Calculated properties

## calcium titanium antimonide CaTiSb3 in No. 57
r2SCAN+rVV10 results
calculated electronic band gap: 0.00 eV

## Ni(O2)F in C2221, at 300 K
r2SCAN+U results
remark: metallic, and in good metals electrons carry most of the heat; the lattice part leaves out scattering by electrons, so may be too high
phonon thermal conductivity along the a axis: 1.1 W/m-K
phonon thermal conductivity along b: 3.2 W/m-K
κph ∥ c: 2.3 W/m-K

## Mo5SiB2 in No. 140
r2SCAN results
Mo-4d N(EF) per eV per Mo atom: 0.81
Si-3p N(EF) per eV per Si atom: 0.094
B-2p N(EF) per eV per B atom: 0.095

## Ag3PSe4 in No. 31, Br_Se center, site 2a at 0 0.81 0.07
r2SCAN with HSE06 band edges results
ZPL position for electron capture by a center of charge 0: 0.71 eV
lattice reorganization energy λ (e⁻ capture, initial q = 0): 0.59 eV
mean phonon energy of the q → q − 1 electron-capture transition with q = 0: 21 meV
classical barrier height Eb for radiationless electron capture at defect charge 0: 0.01 eV

## SrNi2Ge2 in I4/mmm
r2SCAN results
cell volume per atom: 17.8 Å³/atom

## MnTi2GeO6 in No. 146
r2SCAN+U results
total magnetic moment per atom: 0.00 μ_B/atom

## h-BN in No. 194, V_B center
r2SCAN+rVV10 with HSE06 band edges results
remark: The perfect crystal gains by a distortion that a defect or a carrier set off in another calculation, so it is probably unstable at 0 K, and these numbers are for the undistorted form
number of singly occupied orbitals in the +2 charge state: 1
number of singly occupied orbitals in the +1 charge state: 0.00
number of singly occupied orbitals in the 0 charge state: 1
number of singly occupied orbitals in the -1 charge state: 2
number of singly occupied orbitals in the -2 charge state: 1

## Zr2TaPt in P4/mmm
r2SCAN results
interband ε2 at 3 eV: 10
interband ε2 at 5 eV: 12

## CaSnTeO6 in No. 163
r2SCAN results
E_form: -1.95 eV/atom

## Ga4AlN4As in I-4m2, at 10 GPa
r2SCAN results
cell volume per atom: 12.3 Å³/atom

## La(CO3)(OH) in No. 19
r2SCAN results
average La Bader charge: 2.29 e
average H Bader charge: 0.59 e
average C Bader charge: 2.36 e
average O Bader charge: -1.31 e

## ordered Ga2.5Al0.5NP2 in No. 156, -0.8% biaxial strain in the (11-20) plane
LDA results
calculated electronic band gap: 0.00 eV

## intermetallic MgGa6Al5 in No. 12
r2SCAN results
stiffness matrix element C46: 3.7 GPa

## Sr6SiSn2 in P-62m
PBEsol results
E_form: -0.54 eV/atom

## gallium selenide GaSe2 in No. 1, +2.4% uniaxial strain along [100], other dimensions held
HSE06 results
mean nearest-neighbour (NN) spacing: 2.368 Å
shortest Se–neighbor distance in the first coordination shell: 2.327 Å
longest Se–X distance (X = first-shell neighbor): 2.521 Å

## Sn5PTe4 in No. 44
r2SCAN+rVV10 results
Sn–P nearest-neighbor distance: 2.71 Å
Sn–Te nearest-neighbor distance: 3.04 Å

## C8H11N3O4Zn in No. 2
r2SCAN+rVV10 shifted to the HSE06 gap results
refractive index in the long-wavelength limit: 1.68
high-frequency relative permittivity: 2.82
optical constant n at 589 nm: 1.71
Δn (long-wavelength limit): 0.252
double refraction for 589 nm light: 0.276
Abbe number Vd: 29

## zirconium titanium germanide Zr3TiGe5 in No. 193
r2SCAN results
total magnetic moment per atom: 0.00 μ_B/atom

## MgPb2SSe2(100) surface in No. 44, 8.1 Å film
LDA results
surface IP: 4.96 eV

## RuAl on ZnO(000-1)
r2SCAN results
interface energy E_int: -1.30 J m⁻²

## potassium lithium osmium bromide KLiOsBr6 in No. 163
r2SCAN+rVV10 results
Os–Br nearest-neighbor distance: 2.49 Å
Li–Br nearest-neighbor distance: 2.67 Å
K–Br nearest-neighbor distance: 3.21 Å

## Ca5Sn2As6 in Pbam
r2SCAN+rVV10 results
principal EFG component Vzz at the Sn site: -2.55 ×10²¹ V/m²
EFG asymmetry parameter η at the Sn site: 0.74

## Nb2Ta2S7Te in Pm
r2SCAN results
remark: doubtful: it includes the strain energy of another functional's geometry
E_form: -1.09 eV/atom

## MgMnP2O7 in P21/c
r2SCAN+U shifted to the HSE06 gap results
E_onset (direct absorption, α = 1/μm): 6.33 eV
calculated absorption onset relative to the band gap: 0.77 eV
E_onset (direct absorption, α = 10/μm): 8.01 eV
absorption coefficient at 589 nm from direct transitions: 0.00 per μm
ideal solar cell efficiency for a 0.5 μm thick absorber with direct absorption only: 0.0 %